Computed values

DFT-r2SCAN gives NaAu(IO3)4 [No. 1] an electron density of states mass of 8.1 m_e, an effective density of conduction states at 300 K of 5.8e+20 per cm³, a distance to the next conduction band of 1.18 eV, a hole mass of 7.3 m_e, a hole density of states mass of 13 m_e and an effective density of valence states at 300 K of 1.2e+21 per cm³.
r2SCAN+rVV10 predicts that RbUOSe2 [No. 11] has an electron density of states mass of 13 m_e, an effective density of conduction states at 300 K of 1.2e+21 per cm³, a distance to the next conduction band of its spin of 0.03 eV, a hole density of states mass of 28 m_e, an effective density of valence states at 300 K of 3.8e+21 per cm³ and a distance to the next valence band of its spin of 0.03 eV.
r2SCAN+rVV10 predicts that CsCdPuS3 [No. 63] has an electron density of states mass of 4.2 m_e, an effective density of conduction states at 300 K of 2.2e+20 per cm³, a distance to the next conduction band of its spin of 0.10 eV, a distance to the conduction bottom of the other spin of 1.05 eV, a hole mass of 4.3 m_e and a hole density of states mass of 3.4 m_e.
r2SCAN+U predicts that CaMo(PO4)2 [C2/m] has an electron density of states mass of 15 m_e, an effective density of conduction states at 300 K of 1.4e+21 per cm³, a distance to the next conduction band of its spin of 1.19 eV, a hole mass of 6.8 m_e, a hole density of states mass of 5.3 m_e and an effective density of valence states at 300 K of 3e+20 per cm³.